Calculated properties

[r2SCAN] HoNiTe₂ (space group P-3m1): cell volume V = 217.7 Å³, number of formula units Z = 2
[r2SCAN] MgSnSe₂ (space group R-3m): conventional cell volume (hexagonal axes) = 290.4 Å³, number of atoms in the cell = 12
[PBEsol] NbTa3O8 (space group Cm): unit cell volume = 309.0 Å³, number of formula units Z = 2
[r2SCAN] Li6Zn5Sn (space group Immm): unit cell volume = 365.3 Å³, number of atoms in the cell = 24
[PBE] Sn₄SiC₃ (space group Pmm2): volume of the unit cell (Z = 1) = 153.6 Å³, volume per atom = 19.20 Å³
[r2SCAN] L12 CrPd₃ (space group Pm-3m): unit cell volume = 59.04 Å³, number of atoms in the cell = 4, volume per atom = 14.76 Å³
[PBEsol] BeBr₂ (beryllium bromide) (space group P3₁21): unit cell volume = 224.0 Å³, number of formula units Z = 3, volume per atom = 24.89 Å³
[HSE06] Hf₃CoO (space group Cmcm): conventional cell volume = 307.6 Å³, number of atoms in the cell = 20
[PBEsol] ZrPt₆Ag (space group P4/mmm): cell volume (Z = 1) = 124.9 Å³
[r2SCAN+U] FeI₂ (iron(II) iodide) (space group C2/m): unit cell volume (6 atoms) = 206.5 Å³
[r2SCAN] BiPdS (space group P213): cell volume = 255.6 Å³, number of atoms in the cell = 12
[PBE] TaNbAs₃P (space group Cm): cell volume V = 428.1 Å³, number of formula units Z = 4, volume per atom = 17.84 Å³
[r2SCAN+D3(BJ)-ATM+SOC] MgLa2TlN (space group P4/mmm): cell volume = 118.1 Å³, number of atoms in the cell = 5, volume per atom = 23.61 Å³
[HISS+SOC] MgZn3S2Te2 (space group Pm): unit cell volume = 197.1 Å³, number of formula units Z = 1
[r2SCAN0] CsAg₇Bi₈F₃₂ (space group Imm2): cell volume = 1526 Å³, number of formula units Z = 2
[PBEsol] Hg2SiTe4 (space group Aem2): unit cell volume = 880.1 Å³, number of atoms in the cell = 28
[PBEsol] BaVAs₂O₈ (space group C2/m): cell volume (24 atoms) = 342.9 Å³
[LDA] rock-salt lead telluride: unit cell volume (Z = 4) = 261.6 Å³
[N12] B1 tantalum carbide: volume of the conventional unit cell = 85.73 Å³, number of formula units Z = 4
[PBEsol] Al₄Sb₃N (space group Cm): cell volume (Z = 2) = 364.9 Å³
[PBEsol] Hf₂TiN (space group Immm): conventional cell volume (Z = 2) = 127.1 Å³, volume per atom = 15.89 Å³
[LAK] alpha-tellurium dioxide: cell volume = 187.2 Å³, number of atoms in the cell = 12
[r2SCAN] BaSiO₃ (barium metasilicate) (space group Pnma): unit cell volume (Z = 4) = 321.6 Å³, volume per atom = 16.08 Å³
[HSE06] NaBC (space group P-6m2): cell volume V (Z = 1) = 28.37 Å³
[OFR2] FeB-type LaSi (space group Pnma) (remark: doubtful: the cell isn't fully relaxed): cell volume V (Z = 4) = 202.0 Å³
[r2SCAN] D023 ZrAl3 (space group I4/mmm): unit-cell volume = 275.2 Å³, number of formula units Z = 4
[r2SCAN] Cd₂GeSe₄ (space group Aem2): volume of the unit cell (28 atoms) = 764.7 Å³, volume per atom = 27.31 Å³
[MACE-MPA-0 (machine-learned potential)] Co₂Fe₃Ni₃ (space group P4mm): cell volume = 91.04 Å³, number of formula units Z = 1
[PBE] LuNi₂C (space group P6₂22): cell volume V = 150.8 Å³, number of atoms in the cell = 12
[r2SCAN] Ga₃Al₂AsSb₄ (space group Imm2): unit cell volume = 555.3 Å³, number of formula units Z = 2, volume per atom = 27.77 Å³
[r2SCAN+rVV10] Yb₂MgS₄ thiospinel: unit cell volume (56 atoms) = 1319 Å³, volume per atom = 23.55 Å³
[r2SCAN+rVV10] CoO₂ (cobalt dioxide) (space group Pnma): cell volume V (12 atoms) = 107.4 Å³